[r²SCAN] Y₂FeRh₄B₄ (space group Fmmm, no. 69), 57Fe Mössbauer spectroscopy: Fe Mössbauer shift δ (w.r.t. alpha-Fe) = -0.04 mm/s, Fe Mössbauer ΔE_Q = -0.50 mm/s, iron electric field gradient (V_zz) = -2.75 ×10²¹ V/m², iron electric field gradient (EFG) asymmetry parameter = 0.77